Simulation summary

Within r²SCAN, Ag<sub>2</sub>InGaO<sub>4</sub> (space group P-3m1, #164) is found to have a root mean square atomic displacement (O, ∥ c, 298 K) of 0.077 Å and a square root of the mean-square displacement (MSD) of O along an axis normal to c at 298 K of 0.082 Å.
Cu<sub>2</sub>ZnSiS<sub>2</sub>Te<sub>2</sub> (space group C2, #5) (biaxially strained by +0.75% in the (001) plane) was studied in HSE, where its lowest zone-centre optic mode frequency (negative when imaginary) equals 66.84 1/cm.
Within CHGNet 0.3.0 (machine-learned potential), SnCdTeSe (space group P4/mmm) (at 1 GPa) is found to have a cell volume per atom of 28.3 Å^3/atom.
Within HSE06 + SOC, n-type conduction in C<sub>10</sub>H<sub>16</sub>O<sub>10</sub>Zn (space group P-1, #2) is found to have a Seebeck coefficient at 600 K and a carrier concentration of 1e+18 cm⁻³ of -692 μV K⁻¹, a Seebeck coefficient at 600 K and a carrier concentration of 1e+19 cm⁻³ of -494 μV K⁻¹, a Seebeck coefficient at 600 K and a carrier concentration of 1e+20 cm⁻³ of -297 μV K⁻¹ and a Seebeck coefficient at 600 K and a carrier concentration of 1e+21 cm⁻³ of -107 μV K⁻¹.
Within GGA-PBEsol, Zn<sub>2</sub>SnS<sub>4</sub> (space group I-42m, #121) is found to have a bulk elastic modulus of 39 GPa.
LaYAu<sub>4</sub> (space group P4/mmm, #123) was studied in r²SCAN, where its spectral width of the indefinite-permittivity range equals 0.00 eV and its average interband ε₂ between 800 and 2500 nm equals 21.
Cr<sub>4</sub>Sb<sub>2</sub>P<sub>3</sub> (space group Pm, #6) was studied in r²SCAN+rVV10, where its cell volume per atom equals 17.0 Å^3/atom.
Rb3NaCa2F9 (space group P-3m1) was studied in r²SCAN, where its V<sub>zz</sub> at the Na nucleus equals -0.03 ×10²¹ V/m², its V<sub>zz</sub> at the Ca nucleus equals -0.34 ×10²¹ V/m², its EFG asymmetry parameter η at the Ca site equals 0.00, its magnitude of C<sub>Q</sub>(Ca) equals 0.332 MHz and its highest-frequency Ca NQR line equals 0.071 MHz.
HfZrS6 (space group Pm) was studied in r²SCAN + SOC, where its Seebeck coefficient at zero doping and T = 900 K equals -266 μV K⁻¹.
HgCd<sub>2</sub>Te<sub>3</sub> (space group Cc, #9) (calculated at 300 K) was studied in r²SCAN+rVV10, where its κ<sub>lat</sub> equals 0.86 W/m-K, its κ<sub>lat</sub> without phonon-isotope scattering equals 0.86 W/m-K, its lattice contribution to the thermal conductivity with 100 nm grains equals 0.60 W/m-K, its lattice heat diffusivity equals 0.73 mm²/s, its isochoric heat capacity per unit volume equals 1.17 MJ/(m³ K) and its anharmonic linewidth/frequency (heat-capacity-weighted, %) equals 5.0.
Sc<sub>12</sub>Ni<sub>6</sub>Al (space group Im-3, #204) was studied in r²SCAN, where its number of electrons outside the atoms per formula unit equals 0.98.
Within GGA-PBEsol, CdAsP (space group I2<sub>1</sub>2<sub>1</sub>2<sub>1</sub>, #24) is found to have a calculated VBM–CBM gap of 0.47 eV.
Within r²SCAN, Pd<sub>3</sub>CuZn (space group Cmcm, #63) is found to have a bare intraband plasma frequency ħω_p of 5.39 eV, a lowest bare plasma energy over all polarisations of 5.09 eV, a −ε′/ε″ (633 nm) of 0.46, an absorptance averaged over the solar spectrum in the opaque limit of 35 %, a daylight transmittance of a 10 nm film of 28 % and a spectral width of the indefinite-permittivity range of 0.00 eV.
CaCu (space group Cmcm) was studied in r²SCAN, where its 11 component of the elastic stiffness tensor in Voigt notation equals 56.6 GPa, its 12 component of the elastic stiffness tensor in Voigt notation equals 29.5 GPa, its 13 component of the elastic stiffness tensor in Voigt notation equals 30.6 GPa, its 22 component of the elastic stiffness tensor in Voigt notation equals 54.8 GPa, its 23 component of the elastic stiffness tensor in Voigt notation equals 29.2 GPa and its 33 component of the elastic stiffness tensor in Voigt notation equals 70.9 GPa.
In experiments on MnFe2O4 (Fd-3m), the ordered moment is 4.6 μB (spinel, for Mn, 4.2 K, tetrahedral A site, neutron diffraction) and the ordered moment is 3.78 μB (spinel, for Fe, 300 K, octahedral B site, neutron diffraction). Within optB86b-vdW, spinel MnFe2O4 (space group Fd-3m) is found to have a spin moment per Mn atom of 2.99 μ_B and a spin moment per Fe atom of 3.57 μ_B.
ZrF4·3H2O (space group P-1) was studied in HSE, where its calculated VBM–CBM gap equals 7.65 eV.